## Ru3Cu2Ag (P3m1, #156), in the Ru3Ir2Ag lattice
GGA-PBEsol results
magnetic moment: 0.07 μ_B/atom

## LiCoAs (P4/nmm, #129)
r²SCAN results
magnetic moment: 0.00 μ_B/atom

## TiSnO4 (I4_1md, #109)
r²SCAN results
magnetic moment: 0.00 μ_B/atom

## Cu2MnSiSe4 (I-42m, #121)
r2SCAN+rVV10 results
magnetic moment: 0.62 μ_B/atom

## BaSrCa2Zn (P4/mmm)
r²SCAN results
magnetic moment: 0.06 μ_B/atom

## KCdUCl6 (P-31c, #163)
r2SCAN+U results
magnetic moment: 0.33 μ_B/atom

## ZnPtF6 (R-3)
r²SCAN results
magnetic moment: 0.00 μ_B/atom

## La8PtUTa6O32 (P1, #1)
r²SCAN results
magnetic moment: 0.00 μ_B/atom

## Sc8Sn (I4/mmm, #139)
r²SCAN results
magnetic moment: 0.00 μ_B/atom

## Mo2VSe5Te (Cm, #8), ultrathin sheet, 1L
rVV10 results
magnetic moment: 0.11 μ_B/atom

## Ag5Cl2F5 (P-1)
r²SCAN results
magnetic moment: 0.00 μ_B/atom

## Mg6As (Pm)
r²SCAN results
magnetic moment: 0.00 μ_B/atom